Ag2IrBr6 (Fm-3m, #225) | AM05 | unit-cell volume: 955.9 Å³ | number of atoms in the cell: 36 | volume per atom: 26.55 Å³
BaSnTi2O6 (Amm2, #38) | DFT-PBEsol | unit-cell volume (Z = 2): 251.9 Å³
TaBeGa (Imma) | DFT-r2SCAN | unit-cell volume (12 atoms): 158.4 Å³ | volume per atom: 13.20 Å³
SrPtGe3 (I4mm, #107) | DFT-PBEsol | unit-cell volume: 202.5 Å³ | number of atoms in the cell: 10
Cd4SeTe3 (Pm, #6) | DFT-PBEsol | unit-cell volume: 262.0 Å³ | number of atoms in the cell: 8
Hg2As3Cl (C2/c, #15) | r2SCAN+rVV10 | unit-cell volume: 592.6 Å³ | number of atoms in the cell: 24
Hf2ZrTe4SSe (Cm) | r2SCAN+D3(BJ)-ATM | unit-cell volume (Z = 2): 523.6 Å³ | volume per atom: 29.09 Å³
Zr6ReOs2 (Cmcm) | revTPSS | unit-cell volume: 680.4 Å³ | number of atoms in the cell: 36
SrHgRe2O8 (C2/m, #12) | r2SCAN+rVV10 | unit-cell volume: 527.8 Å³ | number of formula units Z: 2
InNbO3 (R3m, #160) | WC | unit-cell volume (hexagonal axes): 200.6 Å³ | number of atoms in the cell: 15
Ni(ClO4)Cl (C2/c, #15) | r2SCAN+U | unit-cell volume: 404.9 Å³ | number of atoms in the cell: 28
Pb2CuWO6 (Fm-3m) | DFT-PBEsol | unit-cell volume: 500.4 Å³ | number of atoms in the cell: 40